First-principles data

Compound; Case; Method; Remark; Result
silicon-nitrogen-oxygen glass (40 at.% Si, 40 at.% N and 20 at.% O); As atom occupying a Si site (As_Si); hybrid DFT (HSE06); "this method missed its lab check in oxides; a learned potential made the glass; only 2 of 6 sites gave a value"; standard deviation over sites of the vertical charge transition level above the VBM, charge -1 to 0 0.18 eV
germanium-oxygen glass (33.3 at.% Ge and 66.7 at.% O); Mo atom occupying a Ge site (Mo_Ge); hybrid DFT (HSE06); "this method missed its lab check; a learned potential made the glass"; "standard deviation over sites of the vertical charge transition level above the VBM, charge +2 to +1 0.20 eV; standard deviation over sites of the vertical charge transition level above the VBM, charge +1 to +2 0.17 eV; standard deviation over sites of the vertical charge transition level above the VBM, charge +1 to 0 0.28 eV; standard deviation over sites of the vertical charge transition level above the VBM, charge 0 to +1 0.25 eV; standard deviation over sites of the vertical charge transition level above the VBM, charge -1 to 0 0.20 eV"